Task: estimate the derived from HSE06 and from an estimate of the branch point (r2SCAN+rVV10) result for Hg<sub>4</sub>Al<sub>2</sub>GeTe<sub>5</sub>Br<sub>8</sub> (I-4).
Answer: shifted height of the branch point above the conduction-band bottom -0.44 eV